DFT-r2SCAN gives Hg4S2SeTe in I-42m a formation enthalpy of -0.21 eV/atom.